Formula & Space group & Theory & Result \\
\hline
PdAu14Sn & Amm2 & DFT (r2SCAN) & formation energy relative to the convex hull 28 meV/atom; energy of cohesion 3.49 eV per atom; electronic density of states at the Fermi level N(E$_F$) 0.29 per eV per atom; band-structure Sommerfeld coefficient γ$_{band}$ 11.0 mJ/(mol K²); crystal density 17.55 g cm⁻³; E$_{form}$ (SOC) -0.033 eV per atom \\
Pu$_5$NaBr$_{12}$ & #12 & r2SCAN+rVV10 & formation energy relative to the convex hull 37 meV/atom; energy of cohesion 3.91 eV per atom; electronic density of states at the Fermi level N(E$_F$) 0.66 per eV per atom; band-structure Sommerfeld coefficient γ$_{band}$ 27.9 mJ/(mol K²); crystal density 6.02 g cm⁻³; E$_{form}$ (SOC) -1.752 eV per atom \\
Y2Ti2GeSi & P4mm & DFT (r2SCAN) & formation energy relative to the convex hull 0.0 meV/atom; energy of cohesion 5.14 eV per atom; electronic density of states at the Fermi level N(E$_F$) 0.30 per eV per atom; band-structure Sommerfeld coefficient γ$_{band}$ 4.20 mJ/(mol K²); crystal density 4.96 g cm⁻³ \\
lanthanum iron nickel arsenide (LaFeNiAs$_2$) & I$\bar{4}$m2 & DFT (r2SCAN) & formation energy relative to the convex hull 46 meV/atom; energy of cohesion 4.61 eV per atom; electronic density of states at the Fermi level N(E$_F$) 0.55 per eV per atom; band-structure Sommerfeld coefficient γ$_{band}$ 6.45 mJ/(mol K²); crystal density 7.36 g cm⁻³ \\